Sr3TcN3 in R-3
functional: r2SCAN
electrons outside the atoms per formula unit: 0.31